SCAN gives MnLiC2O6 [R32] (remark: another spin order may be lower) a total spin moment of 4.0 μB per formula unit.